First-principles data

Pd₃Ru (space group No. 44) by PBEsol => average bond length from Pd to its 12 closest atoms 2.722 Å